Computed values

| Crystal | Symmetry | Functional | Density [g/cm³] | Energy above competing phases [meV/atom] | Cohesive energy [eV/atom] | States at Fermi level [per eV per atom] |
|---|---|---|---|---|---|---|
| In5Si2 | P4/mmm | DFT-r2SCAN | 5.31 | 204 | 2.84 | 0.42 |